PBE0+SOC run on rhombohedral Ba2SrIn3Sn3H3 in R3 finished: isotropic shear modulus μ (Hill approximation) = 27.73 GPa, Young's modulus (Voigt–Reuss–Hill average) = 66.85 GPa, largest normal-mode wavenumber at the simulation cell's Brillouin-zone center = 1110 1/cm, BaInSnH–SrInSnH mixing energy (P3m1 endmembers as reference) = 0.094 meV/atom, Poisson's ratio νH in the Hill approximation = 0.205, longitudinal wave velocity of the polycrystalline aggregate = 3.631 km s⁻¹
r2SCAN with HSE06 band edges run on AlTaO4 in I41md, F on O's site, site 8b at 0 0.2 0.25, in the growth that favours it most (remark: further charges may be stable) finished: E_form at the VBM (q = +1) = -3.03 eV, E_form at the VBM (q = 0) = 0.49 eV
HSE06 hybrid DFT run on monoclinic CuFe5O8 in P2/c finished: cell volume per atom = 10.7 Å^3/atom
r2SCAN + spin-orbit coupling run on Dion–Jacobson rubidium calcium tantalate, conduction electrons finished: Seebeck coefficient α for a doping density of 1e+18/cm³ at 600 K = -498 μV K⁻¹, Seebeck coefficient α for a doping density of 1e+19/cm³ at 600 K = -300 μV K⁻¹, Seebeck coefficient α for a doping density of 1e+20/cm³ at 600 K = -115 μV K⁻¹
r2SCAN meta-GGA run on monoclinic MgAl6O10 in Cm finished: energy above the hull (EAH) = 60 meV/atom, cohesive energy of the solid = 6.27 eV/atom, volumetric mass density = 3.62 g/cm^3
r2SCAN meta-GGA run on orthorhombic praseodymium scandate(140) slab in Pnma finished: E_surf = 1.54 J m⁻²
phonons at Γ and the response to a field (r2SCAN+rVV10) run on triclinic CsSb2S4 in P-1 finished: εs (AMSET input) = 20.1, effective polar phonon energy = 24 meV
r2SCAN+U run on orthorhombic Ca3Mn2O7 in Cmc21 finished: m*_DOS (electrons) = 1.5 m_0, effective density of states in the conduction band at 300 K = 4.4e+19 cm⁻³, energy offset of the next same-spin conduction band = 0.01 eV, mh* = 7.7 m_0, hole DOS effective mass = 11 m_0, Nv at 300 K = 8.7e+20 cm⁻³
r2SCAN+rVV10 with HSE06 band edges run on cubic NdPt2(111) on hexagonal AlN(11-20) (remark: this method failed a lab check: a barrier's change between two metals on one substrate; 4f levels left out) finished: n-type SBH = 2.53 eV, p-type SBH = 3.11 eV
r2SCAN meta-GGA run on tetragonal La2NbRh4As3 in P-4m2 finished: stiffness coefficient c11 = 226 GPa, stiffness coefficient c12 = 94.9 GPa, stiffness coefficient c13 = 119 GPa, stiffness coefficient c33 = 214 GPa, stiffness coefficient c44 = 56.1 GPa, stiffness coefficient c66 = 72.9 GPa
vdW-DF3-opt2 run on tetragonal Sc3ZnAl2(110) slab in P4/mmm, 7.0 Å thick film (remark: doubtful) finished: average DOS within approximately ±0.2 eV of the Fermi level = 0.967 states/eV per atom
r2SCAN+rVV10 run on PtRh2Te6 in P-31m finished: cell volume per atom = 24.3 Å^3/atom
r2SCAN meta-GGA run on ScPtZn3 in Pm-3m finished: ratio of absorption cross-section to particle volume for a small sphere suspended in water at wavelengths of 400 to 700 nm = 22 μm²/μm³, ratio of absorption cross-section to particle volume for a small sphere suspended in water at wavelengths of 700 to 1350 nm = 5.7 μm²/μm³
r2SCAN meta-GGA run on tetragonal Ba2Zn3In4Ge in P-4m2 finished: density of states at the Fermi energy = 0.33 per eV per atom
r2SCAN meta-GGA run on L12-ordered Pt3Cu finished: volumetric mass density = 18.67 g/cm^3, energy above the convex hull of competing phases = -17 meV/atom, cohesive energy of the solid = 5.37 eV/atom, electronic DOS g(EF) = 0.79 per eV per atom
r2SCAN meta-GGA run on monoclinic cesium yttrium pyrophosphate in P21/c finished: energy above the hull (EAH) = 0.0 meV/atom, cohesive energy of the solid = 5.78 eV/atom, volumetric mass density = 3.54 g/cm^3
r2SCAN meta-GGA run on trigonal YRh3In2 in P-3m1 finished: intraband plasma frequency = 2.89 eV, vF,rms = 4.64 ×10⁵ m/s, product of resistivity and mean free path = 30.0 ×10⁻¹⁶ Ω m², ωp,min = 2.11 eV, maximum plasma energy ħω_p = 3.21 eV, ρ0λ along the best axis = 24.7 ×10⁻¹⁶ Ω m²
MS2 run on orthorhombic iron orthosilicate in Pnma finished: bulk modulus B0 = 187 GPa [observed: bulk modulus 134 GPa (fayalite (olivine), single crystal, 298 K, adiabatic)]
HSE06 hybrid DFT run on tetragonal Cs2K5O2Br3 in I4/mmm finished: computed smallest direct gap = 2.41 eV, computed SOC-corrected band gap = 2.41 eV
DFT (PBEsol) run on monoclinic Y6In3PN2 in C2/m finished: average DOS within approximately ±0.4 eV of the Fermi level = 0.492 states/eV per atom, isotropic shear modulus μ (Hill approximation) = 42.45 GPa, Young's modulus (Voigt–Reuss–Hill average) = 108.0 GPa, Poisson's ratio νH in the Hill approximation = 0.272, longitudinal wave velocity of the polycrystalline aggregate = 4.798 km s⁻¹, polycrystalline transverse sound velocity = 2.687 km s⁻¹
r2SCAN meta-GGA run on tetragonal MgPd5S in P4/mmm finished: unsigned quadrupole coupling constant (QCC) of S = 1.07 MHz, frequency of the uppermost S NQR line = 0.533 MHz
r2SCAN meta-GGA run on monoclinic Co3Te2Se2 in C2/m finished: total magnetic moment per atom = 0.00 μB per atom
HSE06 + spin-orbit coupling run on AlAs1−xSbx (x = 0.125)/GaAs1−xSbx (x = 0.125) heterojunction, coherently strained to (001)-oriented AlAs0.875Sb0.125 finished: conduction band lineup (GaAs0.875Sb0.125 measured from AlAs0.875Sb0.125) = -0.269 eV, valence band lineup (AlAs0.875Sb0.125 measured from GaAs0.875Sb0.125) = -0.519 eV, computed Eg(AlAs0.875Sb0.125) = 1.745 eV, computed Eg(GaAs0.875Sb0.125) = 0.956 eV
r2SCAN+rVV10 run on cubic Ir(100)/hexagonal Si3N4(10-10) stack finished: minimum atom–atom distance between film and substrate = 2.04 Å, potential step due to the interface dipole = 0.21 eV
r2SCAN meta-GGA run on cubic RhPS in P213 finished: peak center of the strongest Raman line = 437 1/cm, Raman peak area percent (strongest line) = 52, Raman efficiency (strongest line) = 6700 ×10⁻⁹ per cm per sr, combined scattering efficiency of all Raman-active modes = 13000 ×10⁻⁹ per cm per sr, mean ε∞ = 15.65
r2SCAN+rVV10 run on CoInSi in P21/m finished: average DOS within approximately ±0.2 eV of the Fermi level = 0.514 states/eV per atom
HSE06 hybrid DFT run on tetragonal Pb2ZnGe2O7 in P-421m, 3 GPa finished: strong-absorption edge at α = 10 × 10⁴ cm⁻¹ = 4.902 eV, reflectance at 589 nm = 11.34 %, n(589 nm) = 2.015, extinction coefficient k at 589 nm = 0.000, n(193 nm) = 2.331, extinction coefficient k at 193 nm = 0.750
r2SCAN meta-GGA run on orthorhombic Er2Ni2Al in Immm finished: volumetric mass density = 8.84 g/cm^3, energy above the convex hull of competing phases = -10 meV/atom, electronic DOS g(EF) = 0.54 per eV per atom
r2SCAN+rVV10 run on Cs3Tm2YS6 in C2/m finished: cell volume per atom = 28.0 Å^3/atom
DFT (PBEsol) run on orthorhombic TiMo3 in Immm finished: lowest optical phonon frequency at Γ (imaginary shown as negative) = 190.1 1/cm
r2SCAN+rVV10 run on orthorhombic InSn3Bi in Pnma finished: ΔEf = 0.13 eV/atom
r2SCAN meta-GGA run on orthorhombic CaAgPO4(021) slab in Cmcm finished: E_surf = 0.79 J m⁻²